Computed values

amorphous Mg36Co27Zr22Al15 by r²SCAN (remark: a learned potential made the glass) => mass density ρm 4.542 g/cc, CN_avg 12.17, average bond length 2.923 Å, formation energy -0.046 eV atom⁻¹
SnGeS₃ (P2₁/m) by rev-vdW-DF2 => mass per unit volume 3.98 g/cc [observed: SnGeS3 (monoclinic, P21/c): density 3.879 g/cm³ (calculated from X-ray cell)]
YRh₃In₂ (P-3m1) by r²SCAN => mass per unit volume 9.94 g/cc, energy above the lowest-energy combination of other phases 11 meV atom⁻¹, cohesion energy 4.92 eV atom⁻¹, total DOS at the Fermi energy 0.30 per eV per atom
RbSbTeO₆ (Imma) by r²SCAN => mass per unit volume 5.42 g/cc, energy above the lowest-energy combination of other phases -87 meV atom⁻¹, cohesion energy 4.03 eV atom⁻¹
BaBi2Co2O8 (R-3) by r²SCAN+U => mass per unit volume 6.94 g/cc, energy above the lowest-energy combination of other phases 225 meV atom⁻¹
RhPt (P4/nmm) by r²SCAN => mass per unit volume 16.99 g/cc, average nearest-neighbor distance 2.688 Å, lattice parameter a 2.733 Å, unit-cell parameter c 7.799 Å, Rh-site bond length averaged over the 12 nearest neighbours 2.710 Å
CoP (Pbca) by r²SCAN => mass per unit volume 6.29 g/cc, energy above the lowest-energy combination of other phases 82 meV atom⁻¹, cohesion energy 4.48 eV atom⁻¹, total DOS at the Fermi energy 0.36 per eV per atom [observed: CoP (MnP type, Pnma): density 6.24 g/cm³]
LiSmTeSe (R-3m), 2 + 2 superlattice by PBEsol => mass per unit volume 5.875 g/cc, average nearest-neighbor distance 2.906 Å, lattice parameter a 4.239 Å, unit-cell parameter c 39.66 Å, average distance from Se to its 6 nearest neighbors 2.879 Å, average distance from Te to its 6 nearest neighbors 3.033 Å
Pt2SnSi2 (P63/mmc) by r²SCAN => mass per unit volume 10.64 g/cc, energy above the lowest-energy combination of other phases -23 meV atom⁻¹, cohesion energy 5.37 eV atom⁻¹, total DOS at the Fermi energy 0.27 per eV per atom
glassy (HfO₂)₀.₅₄₁(Al₂O₃)₀.₁₇₆(SiO₂)₀.₂₈₂ by r²SCAN+rVV10 (remark: a learned potential made the glass) => mass density ρm 6.105 g/cc, elastic modulus (E) 129.231 GPa, avg. CN of cations 5.284, average bond length 1.946 Å, formation energy -3.369 eV atom⁻¹
ordered Sr₃Zr₀.₁₂₅Ti₀.₈₇₅O₅ (I-4m2) by r²SCANh => mass per unit volume 4.81 g/cc, energy above the lowest-energy combination of other phases 90 meV atom⁻¹
MnCo₃ (Cmmm) by r²SCAN => mass per unit volume 8.33 g/cc, energy above the lowest-energy combination of other phases -5 meV atom⁻¹, cohesion energy 4.48 eV atom⁻¹, total DOS at the Fermi energy 0.53 per eV per atom
GdIn12Al3F24 (Fmmm) by r²SCAN => mass per unit volume 4.48 g/cc, cohesion energy 4.21 eV atom⁻¹
Hf₃AlBiN₂ (Pmma) by r²SCAN => mass per unit volume 11.63 g/cc, energy above the lowest-energy combination of other phases 200 meV atom⁻¹, cohesion energy 5.98 eV atom⁻¹, total DOS at the Fermi energy 0.37 per eV per atom
glassy (SiO₂)₀.₅₅₁(SrO)₀.₃₆₈(Al₂O₃)₀.₀₈₁ by r²SCAN+rVV10 (remark: a learned potential made the glass) => mass density ρm 3.281 g/cc, elastic modulus (E) 65.206 GPa, avg. CN of cations 5.021, average bond length 2.111 Å, formation energy -3.179 eV atom⁻¹
LuAuO₂ (R-3m) by r²SCAN => mass per unit volume 10.65 g/cc, average nearest-neighbor distance 2.083 Å, lattice parameter a 3.459 Å, unit-cell parameter c 18.24 Å, Au-site bond length averaged over the 2 nearest neighbours 2.032 Å